B2 thallium monochloride / PBEsol / cell volume 53.10 Å³ / number of formula units Z 1
SiGe (C2/c) / PET-OMAD-S (machine-learned potential) / cell volume 308.5 Å³ / number of formula units Z 8